DFT results

According to r2SCAN+rVV10, the neutral point defect V_Pd (next to 8 Pd and 6 Sn) in Sn₃Pd₇Mn₂ (I4/mmm) (24-atom supercell, elemental reference states) has a ΔEf of 1.12 eV.

At the GGA-PBEsol level, the neutral point defect Ni_P in NiBa₂P (R3m) (28-atom supercell, elemental reference states) shows a ΔEf of 2.72 eV.

At the MS-B86bl level, the neutral point defect Cᵢ in Ni₃CuSr₂Sb₄ (P4̄m2) (30-atom supercell, elemental reference states) (remark: doubtful: it includes the strain energy of another functional's geometry) shows a ΔEf of 2.80 eV.

According to GGA-PBEsol, the neutral point defect Fe_Ta in TaFeBa₂O₆ (Fm3̄m) (40-atom supercell, elemental reference states) (remark: not the ground state) has a ΔEf of 6.73 eV.

At the r²SCAN level, the neutral point defect V_O in Ta₈Al₈Nd₃Sr₁₃O₄₈ (F4̄3m) (O-rich growth conditions) shows a ΔEf of 6.09 eV.

At the r²SCAN level, a neutral N interstitial in Au3Zn13 (Amm2) (32-atom cell, Zn-rich) (remark: doubtful) shows a ΔEf of 0.86 eV.

At the r²SCAN level, the neutral point defect V_In in InTi₅ (P6̄2m) (36-atom cell, In-rich growth conditions) shows a ΔEf of 3.46 eV.

According to HSE06, the neutral point defect V_Zr (site 2 of 2) in SnZr₄C₂Se (P6̄m2) (32-atom supercell, elemental reference states) (remark: doubtful: it includes the strain energy of another functional's geometry) has a ΔEf of 4.73 eV.

According to MACE-MPA-0 (machine-learned potential), the neutral point defect V_Mg (next to 2 Al, 6 Ga and 4 Mg) in AlGa₅Mg₆ (Immm) (36-atom supercell, elemental reference states) has a ΔEf of 0.65 eV.

According to r2SCAN+D3(BJ), the neutral point defect V_Sn in SnCdAs₂ (P4̄m2) (32-atom supercell, elemental reference states) (remark: doubtful) has a ΔEf of 3.25 eV.

At the r²SCAN level, a neutral Ag vacancy in Ag2RhF6 (P42/mnm) (Ag-rich) shows a ΔEf of 1.33 eV.

At the r²SCAN level, the neutral point defect V_Cr in CrCa₂N₃ (P1̄) (Cr-rich growth conditions) shows a ΔEf of 5.51 eV.

At the GGA-PBEsol level, the neutral point defect In_Ag in InAg₂Au₃ (Pmmn) (24-atom supercell, elemental reference states) shows a ΔEf of 0.17 eV.

At the r²SCAN level, a neutral Ag vacancy in silver subfluoride (Ag2F) (P-3m1) (Ag-rich) shows a ΔEf of 0.68 eV.

At the PET-OMAD-S (machine-learned potential) level, the neutral point defect Vac_V (site 1 of 3) in W₁₁V₅ (P4/mmm) (32-atom cell, V-rich growth conditions) shows a ΔEf of 3.99 eV.

According to r2SCAN+rVV10, the neutral point defect V_In in tetragonal InAgSe₂ (In-rich growth conditions) has a ΔEf of 3.80 eV.

At the HSE06 level, the neutral point defect V_Ti (15-fold site) in Al₃Ti₄ (Cmmm) (28-atom cell, Al-rich growth conditions) (remark: doubtful: it includes the strain energy of another functional's geometry) shows a ΔEf of 3.20 eV.

At the AM05 level, the neutral point defect V_Au in AuTa₃ (P4/mmm) (32-atom cell, Ta-rich growth conditions) (remark: doubtful: it includes the strain energy of another functional's geometry) shows a ΔEf of 2.64 eV.

At the BLYP level, a neutral C interstitial in MgLaSn (P63/mmc) (36-atom cell, from the pure elements) (remark: doubtful: it includes the strain energy of another functional's geometry) shows a ΔEf of 1.23 eV.

According to HSE06+D3(BJ), the neutral point defect V_Te (site 3 of 3) in In₈Te₃Se₄S (P3m1) (48-atom supercell, elemental reference states) (remark: doubtful: it includes the strain energy of another functional's geometry) has a ΔEf of 2.12 eV.

At the r²SCAN level, a neutral Ga vacancy (4-fold site) in Ga3S4 (I41/amd) (28-atom cell, S-rich) (remark: doubtful: it includes the strain energy of another functional's geometry) shows a ΔEf of -2.70 eV.

At the r²SCAN level, the neutral point defect V_Cu in Al₃CuPd₂ (P3̄m1) (Cu-rich growth conditions) shows a ΔEf of 0.22 eV.

According to GGA-PBEsol, the neutral point defect Pb_Se (site 1 of 4) in SnPb₆Se₇ (C2/m) (42-atom supercell, elemental reference states) has a ΔEf of 2.79 eV.

At the r²SCAN level, the neutral point defect V_O in Cu₂Sr₃O₅ (Immm) (O-rich chemical potentials, position 4j, (x, y, z) = (0.5, 0, 0.1)) shows a ΔEf of 2.70 eV.

At the TM level, the neutral point defect V_Al in AlZnLa (C2/m) (24-atom supercell, elemental reference states) (remark: doubtful: it includes the strain energy of another functional's geometry) shows a ΔEf of 1.99 eV.

According to LDA, the neutral point defect V_In (site 5 of 6) in In₃PSb₂ (P3m1) (36-atom supercell, elemental reference states) (remark: doubtful: it includes the strain energy of another functional's geometry) has a ΔEf of 2.77 eV.

At the r²SCAN level, the neutral point defect V_O in Al₄Sr₃O₉ (P1̄) (Wyckoff position 2i (0.03, 0.81, 0.37), O-rich limit) shows a ΔEf of 6.36 eV.

At the MACE-MPA-0 (machine-learned potential) level, the neutral point defect V_Au in In₂AuTi (P4/mmm) (32-atom supercell, elemental reference states) shows a ΔEf of 1.00 eV.

According to HSE06, the neutral point defect Ta_Ti in TaTiSi (P31m) (27-atom supercell, elemental reference states) (remark: doubtful: it includes the strain energy of another functional's geometry) has a ΔEf of 0.79 eV.

At the TPSS level, the neutral point defect V_O (site 3 of 3) in ZnSrB₂O₅ (C2) (27-atom supercell, elemental reference states) (remark: doubtful: it includes the strain energy of another functional's geometry) shows a ΔEf of 4.86 eV.

According to r²SCAN, the neutral point defect V_Ru in Ruddlesden–Popper Ru₃Sr₄O₁₀ (Cmce) (8d site (0.14, 0, 0), Ru-rich conditions) has a ΔEf of 1.52 eV.

At the HSE06 level, a neutral H interstitial in Ba2VPO7 (Cm) (33-atom cell, from the pure elements) shows a ΔEf of 0.00 eV.